First-principles data

DFT-r2SCAN predicts that Cr2FeC in Pnma has a field gradient Vzz (C) of -0.87 ×10²¹ V/m² and a field gradient's asymmetry (C) of 0.75.

DFT-r2SCAN gives a (001) slab of Mn<sub>2</sub>Ir in No. 63 (Mn<sub>2</sub>Ir-terminated, with Mn<sub>2</sub>Ir beneath) an outer atoms move out from slab middle (Mn) of 0.08 Å and an outer atoms move out from slab middle (Ir) of -0.16 Å.

DFT-r2SCAN gives LaRh<sub>5</sub>Ge<sub>2</sub> in No. 71 an electrons per atom (filled shells, Ge 4s) of 1.3, a band centre from the Fermi level (filled shells, Ge 4s) of -9.50 eV, an electrons per atom (filled shells, Ge 4p) of 2.6 and a band centre from the Fermi level (filled shells, Ge 4p) of -4.03 eV.

r2SCAN+D3(BJ) gives Nb<sub>2</sub>Pt<sub>3</sub>S<sub>8</sub>Se<sub>2</sub> in No. 164 a density of states within about 0.4 eV of the Fermi level of 0.297 states/eV per atom.

r2SCAN+rVV10 predicts that Zn<sub>2</sub>Sn<sub>2</sub>Sb<sub>3</sub>P in No. 5 (absolute temperature 600 K) has a lattice thermal conductivity within one 100 nm grain (a) of 2.4 W/(m K), a lattice thermal conductivity within one 100 nm grain (b) of 2.8 W/(m K) and a lattice thermal conductivity within one 100 nm grain (c) of 2.7 W/(m K).

r2SCAN+rVV10 gives BaZrAs<sub>2</sub> in No. 166 (remark: metallic, and in good metals electrons carry most of the heat) a bulk over shear modulus of 1.65, a longitudinal sound speed of 4.64 km/s, a transverse sound speed of 2.68 km/s, a mean sound speed of 2.98 km/s, a Debye temperature of 297 K and a minimum lattice thermal conductivity of 0.62 W/(m K).

r2SCAN+rVV10 predicts that Ba2SnTeSe5 in Cmc21 has a volume of 31.1 Å³/atom.

r2SCAN+rVV10 predicts that a small electron polaron in CaAgSbTe<sub>3</sub> in No. 11 (remark: no self-trapped carrier was found) has a trapping energy of 0.00 eV.

r2SCAN+rVV10 gives C<sub>16</sub>H<sub>8</sub>Cl<sub>2</sub>Cu<sub>2</sub>N<sub>4</sub>O<sub>2</sub> in No. 2 a shear modulus of 8.0 GPa, a Young's modulus of 21.4 GPa, a Poisson ratio of 0.34, a density of 2.32 g/cm³, a hydrostatic bulk modulus of 20.2 GPa and a universal anisotropy index of 5.0.

DFT-r2SCAN gives CaLaPd<sub>4</sub>Al<sub>2</sub> in No. 187 a resistivity times mean free path along worst axis of 17.1 ×10⁻¹⁶ Ω m².

r2SCAN+U gives Ac<sub>2</sub>CoFeO<sub>6</sub> in No. 123 an energy above hull of 8 meV/atom, a density of 9.13 g/cm³ and a formation energy with spin-orbit coupling of -2.692 eV/atom.

DFT-r2SCAN gives Zn<sub>8</sub>Ag in No. 139 a volume of 14.6 Å³/atom.

DFT-r2SCAN predicts that Gd<sub>3</sub>Pt<sub>2</sub>In<sub>3</sub> in No. 189 has a magnetic moment of 0.00 μB/atom.

r2SCAN+rVV10 gives Ba<sub>6</sub>SbS<sub>4</sub> in No. 63 a shear modulus of 19.9 GPa, a Young's modulus of 50.4 GPa, a Poisson ratio of 0.27, a density of 4.49 g/cm³, a hydrostatic bulk modulus of 35.9 GPa and a universal anisotropy index of 0.41.

DFT-HSE06 predicts that RbVO<sub>2</sub>(SeO<sub>4</sub>)·3H<sub>2</sub>O in No. 4 has a calculated least direct gap of 4.62 eV and a calculated band gap with spin-orbit coupling of 4.60 eV.

PET-OMat-S (machine-learned potential) predicts that TiMnCoSn in No. 216 has a volume of 14.0 Å³/atom.